Task: estimate the r²SCAN result for Ca2PbO4 (Pbam).
Answer: unit cell volume 193.2 Å³ and number of formula units Z 2

Q: What does MACE-MPA-0 (machine-learned potential) give for TiCr<sub>5</sub> (C2/m, #12)?
A: The unit cell volume (Z = 2) is 149.2 Å³ and the volume per atom is 12.43 Å³.

Task: estimate the r²SCAN+rVV10 result for nitronium nitrate (N2O5) (P63/mmc).
Answer: unit cell volume 158.2 Å³, number of atoms in the cell 14 and volume per atom 11.30 Å³

Task: estimate the HSE06 result for CaY<sub>2</sub>AlO (P4/mmm, #123).
Answer: unit cell volume (Z = 1) 106.3 Å³

Task: estimate the r²SCAN result for KPuO(AsO<sub>4</sub>) (C2/c, #15).
Answer: unit cell volume 519.7 Å³ and number of formula units Z 4

Task: estimate the r²SCAN+rVV10 result for B<sub>2</sub>SeS<sub>2</sub> (R32, #155).
Answer: unit cell volume (hexagonal axes) 1219 Å³ and number of formula units Z 9

Task: estimate the GGA-PBEsol result for GaB<sub>2</sub>As<sub>2</sub>Sb (I-4m2, #119).
Answer: unit cell volume 215.0 Å³, number of atoms in the cell 12 and volume per atom 17.92 Å³

Q: What does HSE06 give for ScGa<sub>4</sub>AlP<sub>6</sub> (P3m1, #156)?
A: The unit cell volume is 255.6 Å³, the number of atoms in the cell is 12 and the volume per atom is 21.30 Å³.

Task: estimate the PET-OMAD-S+D3(BJ) (machine-learned potential) result for Ba4SbICl4 (Cm).
Answer: unit cell volume 712.2 Å³ and number of formula units Z 2

Q: What does r²SCAN give for Pt<sub>2</sub>Ni<sub>2</sub>GeSi<sub>3</sub> (Pm, #6)?
A: The unit cell volume (8 atoms) is 110.4 Å³.

Q: What does r²SCAN+D3(BJ) give for Pt<sub>4</sub>Se<sub>3</sub>S<sub>5</sub> (Pm, #6)?
A: The unit cell volume is 241.6 Å³ and the number of formula units Z is 1.

Q: What does HISS+SOC give for V<sub>2</sub>NAs (P6<sub>3</sub>/mmc, #194) (remark: doubtful: it relaxed to a cell whose proportions differ from the given one's by over 8%)?
A: The unit cell volume (Z = 2) is 90.95 Å³ and the volume per atom is 11.37 Å³.

Q: What does r²SCAN-L give for Al<sub>2</sub>Cu (I4<sub>1</sub>/amd, #141)?
A: The unit cell volume is 177.6 Å³ and the number of formula units Z is 4.

Q: What does r²SCAN give for GdTeSe<sub>2</sub>O (P4/nmm, #129)?
A: The unit cell volume (10 atoms) is 225.9 Å³.

Task: estimate the HSE06 result for Na<sub>2</sub>WS<sub>4</sub> (Fd-3m, #227).
Answer: unit cell volume (Z = 8) 1383 Å³

Q: What does HSE06 give for CsGeBiI<sub>6</sub> (P-31m, #162)?
A: The unit cell volume is 900.9 Å³ and the number of formula units Z is 2.